First-principles data

Task: estimate the MACE-MPA-0 (machine-learned potential) result for Ag2ZnPbTe4 (#121) (under 1 GPa).
Answer: lowest Γ-point phonon frequency excluding acoustic modes (imaginary reported as negative) 26.28 cm⁻¹

Task: estimate the r2SCAN result for HfZr2TaN4 (P2/m).
Answer: elastic modulus c44 207 GPa, elastic modulus c55 205 GPa, elastic modulus c66 161 GPa, elastic modulus c15 -61.1 GPa, elastic modulus c25 61.2 GPa and elastic modulus c35 0.7 GPa

Task: estimate the r²SCAN+U result for BaCaFe4O8 (#162).
Answer: vibrational Helmholtz free energy at 50 K 62 meV atom⁻¹, vibrational Helmholtz free energy at 100 K 60 meV atom⁻¹, vibrational Helmholtz free energy at 200 K 48 meV atom⁻¹, vibrational Helmholtz free energy at 298 K 29 meV atom⁻¹, vibrational Helmholtz free energy at 600 K -66 meV atom⁻¹ and vibrational Helmholtz free energy at 1000 K -249 meV atom⁻¹

Task: estimate the r2SCAN result for Ag2Au6Ge (#65).
Answer: n(Ge 4p) per atom summed over filled states 2.8 and band center ε_4p − E_F of occupied Ge states -4.16 eV

Q: What does r²SCAN + SOC give for 2H-WSe2 (#194) (remark: The undoped crystal's own electrons and holes change the coefficient by 10 μV/K or more up to 10¹⁸ per cm³ at 900 K, and the second set's often at heavier doping and lower temperature too. Those values hang on the gap, and on giving electrons and holes the same relaxation time. r2SCAN usually makes a gap too narrow. HSE06 gives these bands a gap of 1.40 eV)?
A: The intrinsic σ/τ at 600 K is 0.00029 ×10¹⁸ per Ω m s and the intrinsic σ/τ at 900 K is 0.018 ×10¹⁸ per Ω m s.

Task: estimate the r²SCAN+rVV10 with HSE06 band edges result for a film of R32 Ni3S2(01-12) on Fm-3m CdO(100) (remark: this method failed a lab check: a barrier's change between two metals on one substrate).
Answer: electron Schottky barrier -0.990 eV and hole Schottky barrier 1.87 eV

Task: estimate the r²SCAN+rVV10 result for InAlSe2 (#15).
Answer: Al–Se nearest-neighbor distance 2.40 angstrom and In–Se nearest-neighbor distance 3.09 angstrom

Task: estimate the r²SCAN+rVV10 result for a Ni(111)/Si2N2O(110) stack (remark: this method failed its lab check).
Answer: interfacial work of separation 2.07 J m-2, work of adhesion (capped at twice the metal surface energy) 2.07 J m-2 and contact angle 99 °

Task: estimate the r²SCAN+rVV10 result for CuTe (#164) (spin-unpolarized).
Answer: density ρ 6.76 g/cm³, cohesive energy 3.38 eV atom⁻¹ and DOS(E_F) 0.525 per eV per atom
In the lab, CuTe (Pmmn) shows a cohesive energy of 578 kJ/mol, or 3 eV per atom (heats of formation). In the lab, CuTe (orthorhombic, Pmmn) shows a density of 7.09 g/cm³ (298 K).

Q: What does r²SCAN+rVV10 give for Rb3SnS3 (#12)?
A: The principal EFG component V_zz at the Sn site is -4.86 ×10²¹ V/m² and the Sn-site field-gradient asymmetry parameter is 0.06.

Task: estimate the r2SCAN result for La2Rh2Al3 (#12).
Answer: elastic shear modulus 36.1 GPa, Young's modulus 95.6 GPa, Poisson ratio (ν) 0.32, density ρ 6.41 g/cm³, hydrostatic bulk modulus 89.5 GPa and universal anisotropy index A^U 1.2

Q: What does r²SCAN shifted to the HSE06 gap give for InSbO4 (P21/c)?
A: The theoretical E_onset − E_g is 0.61 eV, the direct-transition absorption onset at α = 10 × 10⁴ cm⁻¹ is 4.65 eV, the linear absorption coefficient (direct transitions, 589 nm) is 0.00 per μm and the limiting efficiency of a 0.5-micrometre-thick solar cell based on the direct absorption spectrum is 1.7 %.